TlPt2La in Pmma, orthorhombic by DFT (r2SCAN) => unit cell volume 183.5 Å³, number of formula units Z 2, volume per atom 22.94 Å³
CdBiP in I212121 by vdW-DF3-opt2 => unit cell volume (Z = 4) 326.4 Å³
AlTa3N6 in Cmcm by DFT (r2SCAN) => unit cell volume (120 atoms) 1456 Å³
Y2ScGaN4 in Pmmm by DFT (PBEsol) => unit cell volume (8 atoms) 100.8 Å³
FeNbP in P2_1/m, monoclinic by DFT (r2SCAN) => unit cell volume 231.8 Å³, number of atoms in the cell 18
Ni2TiHfGe2 in P-4m2, tetragonal by DFT (r2SCAN) => unit cell volume (6 atoms) 93.78 Å³, volume per atom 15.63 Å³
YLaGa2O6 in R32, rhombohedral by DFT (PBE) => unit cell volume (hexagonal axes) 354.0 Å³, number of atoms in the cell 30, volume per atom 11.80 Å³
InNb6Ti in Amm2, orthorhombic by DFT (PBEsol) => unit cell volume (16 atoms) 283.7 Å³
beta-HgS in F-43m by DFT (PBE) => unit cell volume (Z = 4) 216.4 Å³
PbGe2C3 in P3m1 by DFT (r2SCAN) => unit cell volume (Z = 1) 83.94 Å³
CuMn(PO4)2 in P21/m by DFT (r2SCAN) => unit cell volume 257.0 Å³, number of atoms in the cell 24
Zn4Cd11MgSe16 in I-42m, tetragonal by r2SCAN+rVV10 => unit cell volume (64 atoms) 1704 Å³
MgCaO2 in Pmmn, orthorhombic by DFT (r2SCAN) => unit cell volume (8 atoms) 92.64 Å³, volume per atom 11.58 Å³
Au2BaO4 in Cmmm, orthorhombic by r2SCAN+rVV10 => unit cell volume 239.4 Å³, number of formula units Z 2
BiPdSr in F-43m, cubic by r2SCAN+rVV10 => unit cell volume (12 atoms) 336.1 Å³
CuAu3Ag8 in C2/m by DFT (r2SCAN) => unit cell volume (24 atoms) 405.2 Å³
Cu3SbS2 in C2/m, monoclinic by DFT (r2SCAN) => unit cell volume 446.9 Å³, number of formula units Z 4
RuZn2Ge in P63/mmc by hybrid DFT (HSE06) => unit cell volume (Z = 2) 123.6 Å³
Zr3SnSSe7 in P3m1, trigonal by PBE+D3(BJ) => unit cell volume (Z = 1) 292.4 Å³
NaCl-type MgSe by DFT (PBEsol) => unit cell volume (8 atoms) 161.7 Å³, volume per atom 20.21 Å³
TiAuZn2 in F-43m by DFT (r2SCAN) => unit cell volume (Z = 4) 245.4 Å³
chalcopyrite CdSiAs2 by PET-OMAD-S (machine-learned potential) => unit cell volume 379.8 Å³, number of formula units Z 4
ScBrO2 in R-3m, rhombohedral by DFT (r2SCAN) => unit cell volume (hexagonal axes, 12 atoms) 178.2 Å³
rock-salt CdS by DFT (r2SCAN) => unit cell volume (8 atoms) 162.2 Å³, volume per atom 20.27 Å³